Q: What does DFT-r2SCAN give for Tb3Sb5O12 in I-43m, No. 217 (remark: 4f moments left out)?
A: The total magnetic moment per atom is 0.00 μ_B/atom.

Q: What does DFT-r2SCAN give for HfTiP2 in P63mc, No. 186?
A: The DOS at EF with SOC is 0.33 per eV per atom and the E_coh with spin-orbit coupling is 5.73 eV atom⁻¹.